Calculated properties

When NiPtSi₂ (P4mm) is calculated with PET-MAD-S 1.6 (machine-learned potential), the unit cell volume (4 atoms) is 52.39 Å³.

We ran r²SCAN on AsHSr (P2₁/m) and found that its unit-cell volume (Z = 2) is 134.3 Å³.

When CaP₂Pd₂ (I4/mmm) is calculated with LDA, the unit cell volume is 159.2 Å³ and the number of formula units Z is 2.

We ran GGA-PBEsol on SiGe (P-6m2) and found that its volume of the unit cell (4 atoms) is 84.95 Å³.

We ran r²SCAN on LaCu4Al (P-6m2) and found that its unit cell volume is 97.68 Å³ and its number of atoms in the cell is 6.

We ran r²SCAN on Ba₃CoO₅ (I4/mcm) and found that its unit-cell volume is 617.4 Å³ and its number of atoms in the cell is 36.

When H₂O₆Sb₂Zr (P3̄m1) is calculated with LDA (remark: doubtful: it relaxed to a cell whose proportions differ from the given one's by over 8%), the cell volume is 152.9 Å³ and the number of atoms in the cell is 11.

We ran r²SCAN+rVV10 on MnSe₄V (P2/m) and found that its unit cell volume is 124.6 Å³, its number of atoms in the cell is 6 and its volume per atom is 20.76 Å³.